Calculated properties

Sr5Ga2Bi in #140 by DFT (r2SCAN) -> partial DOS of Sr 4d states at E_F per eV and Sr atom 0.32, partial DOS of Ga 4s states at E_F per eV and Ga atom 0.011, partial DOS of Ga 4p states at E_F per eV and Ga atom 0.47, partial DOS of Bi 6s states at E_F per eV and Bi atom 0.003, partial DOS of Bi 6p states at E_F per eV and Bi atom 0.077
LaMg9Pd3 in C2/m by DFT (r2SCAN) -> partial DOS of La 5d states at E_F per eV and La atom 1.84, partial DOS of La 4f states at E_F per eV and La atom 0.092, partial DOS of Pd 4d states at E_F per eV and Pd atom 0.14
La4Ag3Au in P4/mmm by DFT (r2SCAN) -> partial DOS of La 5d states at E_F per eV and La atom 1.05, partial DOS of La 4f states at E_F per eV and La atom 0.12, partial DOS of Ag 4d states at E_F per eV and Ag atom 0.066, partial DOS of Au 5d states at E_F per eV and Au atom 0.081
ScMn2 in #63 by DFT (r2SCAN) -> partial DOS of Sc 3d states at E_F per eV and Sc atom 0.85, partial DOS of Mn 3d states at E_F per eV and Mn atom 0.49
Nb5V in #65 by DFT (r2SCAN) -> partial DOS of Nb 4d states at E_F per eV and Nb atom 0.99, partial DOS of V 3d states at E_F per eV and V atom 1.01
Hf2TcRu in Fm-3m by DFT (r2SCAN) -> partial DOS of Hf 5d states at E_F per eV and Hf atom 0.27, partial DOS of Tc 4d states at E_F per eV and Tc atom 0.68, partial DOS of Ru 4d states at E_F per eV and Ru atom 0.51
YbMo6S8 in #148 by DFT (r2SCAN) -> partial DOS of Yb 5d states at E_F per eV and Yb atom 0.14, partial DOS of Yb 4f states at E_F per eV and Yb atom 3.89, partial DOS of Mo 4d states at E_F per eV and Mo atom 0.89, partial DOS of S 3p states at E_F per eV and S atom 0.27
La2Ni3PdSn4 in #115 by DFT (r2SCAN) -> partial DOS of La 5d states at E_F per eV and La atom 0.77, partial DOS of La 4f states at E_F per eV and La atom 0.091, partial DOS of Ni 3d states at E_F per eV and Ni atom 0.61, partial DOS of Pd 4d states at E_F per eV and Pd atom 0.29, partial DOS of Sn 5s states at E_F per eV and Sn atom 0.041, partial DOS of Sn 5p states at E_F per eV and Sn atom 0.40
Sr2PtCmO6 in #14 by DFT (r2SCAN) -> partial DOS of Sr 4d states at E_F per eV and Sr atom 0.063, partial DOS of Pt 5d states at E_F per eV and Pt atom 1.55, Fermi-level density of states projected onto Cm 6d orbitals (eV⁻¹ per Cm atom) 0.030, Fermi-level density of states projected onto Cm 5f orbitals (eV⁻¹ per Cm atom) 1.79, partial DOS of O 2p states at E_F per eV and O atom 0.54
Mg3RuPd2In3 in #189 by DFT (r2SCAN) -> partial DOS of Ru 4d states at E_F per eV and Ru atom 0.57, partial DOS of Pd 4d states at E_F per eV and Pd atom 0.14, partial DOS of In 5s states at E_F per eV and In atom 0.066, partial DOS of In 5p states at E_F per eV and In atom 0.45
La2Ni3IrGe4 in #115 by DFT (r2SCAN) -> partial DOS of La 5d states at E_F per eV and La atom 0.63, partial DOS of La 4f states at E_F per eV and La atom 0.078, partial DOS of Ni 3d states at E_F per eV and Ni atom 0.43, partial DOS of Ir 5d states at E_F per eV and Ir atom 0.53, partial DOS of Ge 4s states at E_F per eV and Ge atom 0.036, partial DOS of Ge 4p states at E_F per eV and Ge atom 0.31
Ta3Mn3C in #109 by DFT (r2SCAN) -> partial DOS of Ta 5d states at E_F per eV and Ta atom 0.39, partial DOS of Mn 3d states at E_F per eV and Mn atom 0.32, partial DOS of C 2p states at E_F per eV and C atom 0.064